Computed values

With the Bethe-Salpeter equation (on r²SCAN's bands, from G0W0's gap), with any spin-orbit correction, we obtain for Li2 Mg1 Nb4 O8 (space group R$\bar{3}$m, #166) (gap: G0W0) an excitation energy of the lowest optically active exciton, including any spin-orbit correction of 2.35 eV.